When GaCoTlF6 (space group No. 5) is calculated with r2SCAN+U, the unit cell volume is 292.3 Å³, the number of formula units Z is 2 and the volume per atom is 16.24 Å³.
We ran SevenNet-l3i5 (machine-learned potential) on Bi2O2Te (space group No. 139) and found that its volume of the conventional unit cell is 208.4 Å³ and its number of atoms in the cell is 10.
When HfSi8N12 (space group No. 11) is calculated with r2SCAN meta-GGA, the conventional cell volume is 461.6 Å³ and the number of formula units Z is 2.
When LuHPo (space group No. 187) is calculated with r2SCAN meta-GGA, the unit cell volume (Z = 1) is 58.92 Å³.
We ran r2SCAN meta-GGA on MgLi2Sb (space group No. 194) and found that its volume of the unit cell (8 atoms) is 175.5 Å³.
When MgPb2SSe2 (space group No. 44) is calculated with DFT (PBEsol), the cell volume V is 298.4 Å³, the number of atoms in the cell is 12 and the volume per atom is 24.87 Å³.
We ran r2SCANh on CuSiO3·H2O (space group No. 148) and found that its volume of the unit cell (hexagonal axes, Z = 18) is 1420 Å³.
We ran DFT (PBEsol) on Mg2MoAs2F (space group P-6m2) and found that its volume of the conventional unit cell is 110.5 Å³ and its number of formula units Z is 1.
When SnCdSSe (space group No. 166) is calculated with HSE06 hybrid DFT, the cell volume V (hexagonal axes, 24 atoms) is 571.4 Å³ and the volume per atom is 23.81 Å³.
When D022 TaAl3 (space group I4/mmm) is calculated with r2SCAN meta-GGA, the cell volume V is 125.1 Å³ and the number of formula units Z is 2.
We ran SCAN+rVV10 on PbBa4O5 (space group No. 87) and found that its conventional cell volume (Z = 2) is 404.4 Å³.
We ran HSE06 hybrid DFT on PbCoIrMn (space group No. 44) and found that its volume of the unit cell (Z = 2) is 127.9 Å³.